Calculated properties

Task: estimate the r2SCAN meta-GGA result for monoclinic Mn2Ca2C2N in C2/m.
Answer: E_hull 68 meV/atom, E_coh per atom 4.78 eV/atom, electronic density of states at the Fermi level N(EF) 0.14 per eV per atom, band-structure Sommerfeld coefficient γ_band 2.31 mJ/(mol K²) and ρ 4.00 g/cm^3

Q: What does r2SCAN meta-GGA give for orthorhombic Pt3LaCa2 in Cmmm?
A: The E_hull is 46 meV/atom, the E_coh per atom is 5.23 eV/atom, the electronic density of states at the Fermi level N(EF) is 0.34 per eV per atom, the band-structure Sommerfeld coefficient γ_band is 4.86 mJ/(mol K²), the ρ is 10.07 g/cm^3 and the heat of formation with spin-orbit effects included is -0.982 eV/atom.

Task: estimate the r2SCAN meta-GGA result for Mg6IrZn in I4/mmm.
Answer: E_hull 78 meV/atom, E_coh per atom 2.52 eV/atom, electronic density of states at the Fermi level N(EF) 0.28 per eV per atom, band-structure Sommerfeld coefficient γ_band 5.28 mJ/(mol K²), ρ 4.47 g/cm^3 and heat of formation with spin-orbit effects included -0.151 eV/atom

Q: What does r2SCAN meta-GGA give for monoclinic Ti8Si2Sb in C2/m?
A: The E_hull is 81 meV/atom, the E_coh per atom is 4.96 eV/atom, the electronic density of states at the Fermi level N(EF) is 0.62 per eV per atom, the band-structure Sommerfeld coefficient γ_band is 16.1 mJ/(mol K²), the ρ is 5.07 g/cm^3 and the heat of formation with spin-orbit effects included is -0.474 eV/atom.

Q: What does r2SCAN meta-GGA give for La4ZrZn5 in P4/mmm?
A: The E_hull is 39 meV/atom, the E_coh per atom is 3.17 eV/atom, the electronic density of states at the Fermi level N(EF) is 0.89 per eV per atom, the band-structure Sommerfeld coefficient γ_band is 21.1 mJ/(mol K²) and the ρ is 6.58 g/cm^3.

Task: estimate the r2SCAN meta-GGA result for tetragonal Al7Sr2Si in P-4m2.
Answer: E_hull 58 meV/atom, E_coh per atom 3.57 eV/atom, electronic density of states at the Fermi level N(EF) 0.24 per eV per atom, band-structure Sommerfeld coefficient γ_band 5.6 mJ/(mol K²) and ρ 2.96 g/cm^3

Task: estimate the r²SCAN+rVV10 result for tetragonal AgBa2S2I2 in I4/mmm.
Answer: E_hull 0.0 meV/atom, E_coh per atom 4.06 eV/atom, electronic density of states at the Fermi level N(EF) 0.11 per eV per atom, band-structure Sommerfeld coefficient γ_band 1.82 mJ/(mol K²), ρ 5.27 g/cm^3 and heat of formation with spin-orbit effects included -1.673 eV/atom

Task: estimate the r2SCAN meta-GGA result for Ti6Co5Pt in Immm.
Answer: E_hull 13 meV/atom, E_coh per atom 5.28 eV/atom, electronic density of states at the Fermi level N(EF) 0.68 per eV per atom, band-structure Sommerfeld coefficient γ_band 19.3 mJ/(mol K²), ρ 7.79 g/cm^3 and heat of formation with spin-orbit effects included -0.496 eV/atom

Q: What does r2SCAN meta-GGA give for orthorhombic PtIrNi14 in Amm2?
A: The E_hull is 43 meV/atom, the E_coh per atom is 4.85 eV/atom, the electronic density of states at the Fermi level N(EF) is 1.05 per eV per atom, the band-structure Sommerfeld coefficient γ_band is 39.5 mJ/(mol K²), the ρ is 11.15 g/cm^3 and the heat of formation with spin-orbit effects included is 0.016 eV/atom.

Q: What does r2SCAN meta-GGA give for orthorhombic Al8Zn3Y3 in Immm?
A: The E_hull is 55 meV/atom, the E_coh per atom is 3.65 eV/atom, the electronic density of states at the Fermi level N(EF) is 0.31 per eV per atom, the band-structure Sommerfeld coefficient γ_band is 10.1 mJ/(mol K²) and the ρ is 4.30 g/cm^3.

Q: What does r2SCAN meta-GGA give for cubic AlPdY4 in F-43m?
A: The E_hull is 0.0 meV/atom, the E_coh per atom is 4.52 eV/atom, the electronic density of states at the Fermi level N(EF) is 0.95 per eV per atom, the band-structure Sommerfeld coefficient γ_band is 13.38 mJ/(mol K²) and the ρ is 5.14 g/cm^3.

Q: What does r2SCAN meta-GGA give for orthorhombic Zn3Au2Mg in Immm?
A: The E_hull is 45 meV/atom, the E_coh per atom is 2.44 eV/atom, the electronic density of states at the Fermi level N(EF) is 0.29 per eV per atom, the band-structure Sommerfeld coefficient γ_band is 4.08 mJ/(mol K²), the ρ is 10.07 g/cm^3 and the heat of formation with spin-orbit effects included is -0.294 eV/atom.

Q: What does r2SCAN meta-GGA give for Ba2PdAuIn4 in Amm2?
A: The E_hull is 16 meV/atom, the E_coh per atom is 3.31 eV/atom, the electronic density of states at the Fermi level N(EF) is 0.52 per eV per atom, the band-structure Sommerfeld coefficient γ_band is 9.76 mJ/(mol K²), the ρ is 7.65 g/cm^3 and the heat of formation with spin-orbit effects included is -0.664 eV/atom.

Q: What does r2SCAN meta-GGA give for orthorhombic GaCu4Ge in Imma?
A: The E_hull is 74 meV/atom, the E_coh per atom is 3.71 eV/atom, the electronic density of states at the Fermi level N(EF) is 0.19 per eV per atom, the band-structure Sommerfeld coefficient γ_band is 2.70 mJ/(mol K²) and the ρ is 8.53 g/cm^3.

Task: estimate the r2SCAN meta-GGA result for monoclinic triiron tetraselenide (Fe3Se4) in C2/m.
Answer: E_hull 83 meV/atom, E_coh per atom 3.77 eV/atom, electronic density of states at the Fermi level N(EF) 0.46 per eV per atom, band-structure Sommerfeld coefficient γ_band 7.49 mJ/(mol K²) and ρ 5.58 g/cm^3
As measured, it has a density of 6.52 g/cm³ (monoclinic, pseudo NiAs type, powder, 293 K, X-ray density from cell, neutron diffraction).

Q: What does r²SCAN+rVV10 give for orthorhombic YbHo2Se4 in Pnma (remark: 4f levels left out)?
A: The E_hull is 0.0 meV/atom, the electronic density of states at the Fermi level N(EF) is 0.36 per eV per atom, the band-structure Sommerfeld coefficient γ_band is 6.02 mJ/(mol K²), the ρ is 7.58 g/cm^3 and the heat of formation with spin-orbit effects included is -2.212 eV/atom.